Computed values

With DFT-r2SCAN, we obtain for rhombohedral K2LiNi3O8 [No. 166] a volume of the unit cell (hexagonal axes, Z = 3) of 509.0 Å³. Calculations on orthorhombic Ag5Cu3 [No. 38] with DFT-r2SCAN yield a unit cell volume of 242.6 Å³ and a number of formula units Z of 2. Calculations on tetragonal Pb3HfTi2O9 [No. 123] with MACE-MPA-0 (machine-learned potential) yield a volume of the conventional unit cell (15 atoms) of 198.2 Å³ and a volume per atom of 13.21 Å³. Calculations on cubic Li2CuIn [No. 216] with DFT-r2SCAN yield a unit cell volume (16 atoms) of 247.8 Å³ and a volume per atom of 15.49 Å³. Calculations on tetragonal holmium(III) phosphate [No. 141] with vdW-DF2 yield a unit cell volume of 301.2 Å³ and a number of formula units Z of 4. Calculations on Ce2O3 [P-3m1] with r2SCAN+U yield a cell volume V of 79.30 Å³ and a number of formula units Z of 1. With r2SCAN+D3(BJ), we obtain for cubic elemental selenium [No. 221] a unit cell volume (1 atom) of 21.88 Å³. With DFT-PBEsol, we obtain for WRu3Al2 [P4/mmm] a unit cell volume (6 atoms) of 82.01 Å³. With BEEF-vdW, we obtain for orthorhombic NbTa2Mo3 [No. 38] a volume of the conventional unit cell of 203.5 Å³ and a number of formula units Z of 2. Calculations on rock-salt chromium(III) nitride [No. 225] with DFT-PBEsol (remark: not the ground state) yield a unit cell volume of 66.24 Å³ and a number of atoms in the cell of 8. With DFT-r2SCAN, we obtain for MgLaSc2Pd4 [R-3m] a unit cell volume (hexagonal axes, Z = 3) of 476.3 Å³ and a volume per atom of 19.85 Å³. Calculations on rhombohedral Ru2Rh [No. 155] with DFT-r2SCAN yield a conventional cell volume (hexagonal axes) of 243.8 Å³ and a number of atoms in the cell of 18. With DFT-r2SCAN, we obtain for monoclinic La2Pd2Pt4Ga [No. 5] a unit cell volume of 344.1 Å³ and a number of formula units Z of 2. With DFT-r2SCAN, we obtain for tetragonal ordered Ga0.5Al0.5Sb [No. 122] a volume of the conventional unit cell (16 atoms) of 466.6 Å³ and a volume per atom of 29.16 Å³. Calculations on rhombohedral Sb4Te2Se [No. 166] with DFT-PBEsol yield a conventional cell volume (hexagonal axes) of 623.9 Å³ and a number of atoms in the cell of 21. Calculations on orthorhombic niobium monophosphide [No. 62] with DFT-PBEsol yield a cell volume (8 atoms) of 127.0 Å³ and a volume per atom of 15.87 Å³. Calculations on hexagonal TiRh6B3 [No. 186] with DFT-PBEsol yield a cell volume V of 231.4 Å³ and a number of formula units Z of 2. With Stillinger-Weber (force field), we obtain for rhombohedral HgZnSeTe [No. 160] a volume of the unit cell (hexagonal axes) of 338.7 Å³, a number of formula units Z of 3 and a volume per atom of 28.22 Å³. With DFT-r2SCAN, we obtain for orthorhombic EuAuSi [No. 44] a unit cell volume of 255.2 Å³ and a number of atoms in the cell of 12. With DFT-r2SCAN, we obtain for hexagonal TaHfVN3 [No. 174] a unit cell volume of 65.86 Å³ and a number of atoms in the cell of 6. Calculations on monoclinic RbFe5Ti5F36 [No. 10] with r2SCAN+U yield a unit cell volume (Z = 1) of 939.1 Å³. Calculations on tetragonal BaRhPtIn2 [No. 129] with DFT-r2SCAN yield a unit cell volume of 239.9 Å³, a number of formula units Z of 2 and a volume per atom of 23.99 Å³. With GFN1-xTB (tight binding), we obtain for hexagonal WMo2ReS8 [No. 187] (remark: doubtful: it relaxed to a cell whose proportions differ from the given one's by over 8%) a cell volume V (12 atoms) of 209.4 Å³. With DFT-PBEsol, we obtain for rhombohedral Sc2AsTe [No. 166] a conventional cell volume (hexagonal axes) of 264.9 Å³ and a number of atoms in the cell of 12.